GeSi5 (No. 12) was studied in PET-OMat-S (machine-learned potential), where its unit cell volume equals 501.4 Å³ and its number of atoms in the cell equals 24.